First-principles data

When ordered NiGe0.5Si0.5 in No. 25 is calculated with PET-OMat-S (machine-learned potential), the volume of the conventional unit cell (4 atoms) is 49.64 Å³.
We ran r2SCAN-L on K2NbRuO6 in No. 225 and found that its volume of the conventional unit cell (40 atoms) is 491.0 Å³ and its volume per atom is 12.27 Å³.
When AgSbSe2 in No. 166 is calculated with HSEsol, the volume of the conventional unit cell (hexagonal axes) is 275.3 Å³ and the number of atoms in the cell is 12.
We ran r2SCAN+U on elpasolite K2NaFeF6 and found that its volume of the conventional unit cell is 570.4 Å³ and its number of formula units Z is 4.